Simulation summary

We ran r2SCAN+rVV10 on non-crystalline Ta$_{0.57}$Ga$_{0.31}$Hf$_{0.12}$O$_{2.13}$ (remark: a learned potential made the glass) and found that its average Z*(Ga) is 3.21 e, its average Z*(Hf) is 5.15 e, its average Z*(O) is -2.32 e and its average Z*(Ta) is 5.82 e.
We ran HSE on Au$_2$Ag (I4/mmm, tetragonal) (same cell size and shape as Au$_2$In) and found that its D(E) averaged from about 0.2 eV below to about 0.2 eV above E$_F$ is 0.223 states/eV per atom and its average Fermi velocity is 14.20 10⁵ m/s.
We ran r²SCAN on Ac$_3$O$_4$I (P4/mmm, tetragonal) (at T = 300 K) and found that its frequency below which phonons contribute 50% of κ$_L$ is 56 cm-1 and its frequency below which phonons contribute 90% of κ$_L$ is 278 cm-1.
When TmScMn$_2$C$_2$ (P$\bar{4}$m2, tetragonal) is calculated with r²SCAN (remark: 4f moments left out), the maximum local magnetic moment is 2.78 μ_B, the μ$_{0M}$ is 0.00 T, the absolute spin polarisation at the Fermi level is 0.00 % and the energy gain of the FM state over the most stable alternative spin configuration is -182 meV per magnetic atom.
We ran GGA-PBEsol on a sulfur-for-fluorine substitution (S$_\text{F}$) in BaCuSeF (P4/nmm, tetragonal) (1 out of 8) and found that its ΔE$_{sub}$ is 5.14 eV.
We ran MN12-SX on MgCd$_2$Se$_3$ (P3m1, trigonal) and found that its calculated band-gap energy is 1.87 eV.
We ran r²SCAN on CaAuInAl (Cmc21) and found that its ΔH$_f$ is -0.62 eV per atom.
When tetragonal TeO$_2$(100) covered by hexagonal AcCl$_3$(10$\bar{1}$0) is calculated with r2SCAN+rVV10 with HSE06 band edges, the valence band step from TeO$_2$ to AcCl$_3$ is -0.203 eV and the conduction band step from TeO$_2$ to AcCl$_3$ is 1.95 eV.
When C$_{10}$H$_{17}$Cl$_4$N$_3$V (P$\bar{1}$, triclinic) is calculated with r2SCAN+rVV10 shifted to the HSE06 gap, the long-wavelength limit of the optical refractive index n$_∞$ is 1.73, the electronic contribution to the dielectric constant is 3.01, the index of refraction n for 589 nm light is 1.77, the Δn(λ → ∞) is 0.296, the double refraction for 589 nm light is 0.346 and the Abbe's number is 24.
We ran r²SCAN on YScZn$_4$ (P6/mmm, hexagonal) and found that its real part of the dielectric function at 633 nm is -6.7 and its ε″(633 nm) is 12.
When WIr$_2$Zn$_2$ (Cmmm, orthorhombic) is calculated with r²SCAN, the interband contribution to ε$_2$ at 3 eV is 20 and the interband contribution to ε$_2$ at 5 eV is 12.
We ran r2SCAN+rVV10 on TiSi$_2$(111) (Fddd) grown on cubic SrO(100) (remark: this method failed a lab check: work of separation) and found that its work per unit area to separate the interface into two free surfaces is 1.11 J/m2.